Simulation summary

r²SCAN+U predicts that AlWO4 (space group C2/m) has a share of the lattice thermal conductivity that is tunnelling between modes at 300 K by the Boltzmann equation in r2SCAN+U of 1 %, a lattice thermal conductivity in its worst direction at 300 K by the Boltzmann equation in r2SCAN+U of 18.78 W/(m K), a ratio of the best direction's lattice thermal conductivity to the worst's at 300 K by the Boltzmann equation in r2SCAN+U of 2.35, a mean width of the phonons, as a share of their frequency, at 300 K by the Boltzmann equation in r2SCAN+U of 0.9 %, a share of the heat-carrying phonons' scattering that is by four-phonon collisions at 300 K by the Boltzmann equation in r2SCAN+U of 2 % and a lattice thermal conductivity in its best direction at 300 K by the Boltzmann equation in r2SCAN+U of 44.16 W/(m K).